DFT results

## Ti2ZnN MAX phase
AM05 results
cell volume V: 102.3 Å³
number of formula units Z: 2

## In2SnTeO8 in Cmmm
SCAN+rVV10 results
cell volume V: 295.6 Å³
number of atoms in the cell: 24

## Rb3AuSn4 in Pmmn
DFT (PBEsol) results
cell volume V (Z = 2): 611.2 Å³

## IrZn4C3 in R-3m
r2SCAN meta-GGA results
cell volume V (hexagonal axes, Z = 3): 265.0 Å³

## CuZn2GaTe4 in I-42m
r2SCAN meta-GGA results
cell volume V: 447.1 Å³
number of formula units Z: 2

## CuPtF6 in P-1
r2SCAN meta-GGA results
cell volume V (Z = 1): 96.72 Å³

## CoP in Pnma
r2SCAN meta-GGA results
cell volume V: 90.48 Å³
number of atoms in the cell: 8

## LaYZn4Ga4 in Cmmm
DFT (PBEsol) results
cell volume V: 365.7 Å³
number of formula units Z: 2